Simulation summary

Y4CoB14 [P4/mnc] was studied in r²SCAN, where its interband ε2 (3 eV) equals 8.5 and its interband ε2 (5 eV) equals 7.7.

Cs2VBr4Cl2 [Fmmm] was studied in r2SCAN+U+rVV10, where its hole mass (along c) equals 0.86 m_e and its hole mass (along a) equals 0.90 m_e.

CaS2 [Pa-3] was studied in HSE06+BSE, where its binding energy of the lowest direct exciton equals 1.274 eV and its refractive index at 589 nm with excitons equals 2.298.

Within r²SCAN, Y2Ag2SeS3 [Cm] is found to have an elastic constant (C44) of 30.4 GPa, an elastic constant (C55) of 32.3 GPa, an elastic constant (C66) of 25.7 GPa, an elastic constant (C15) of -1.1 GPa, an elastic constant (C25) of -1.4 GPa and an elastic constant (C35) of -1.1 GPa.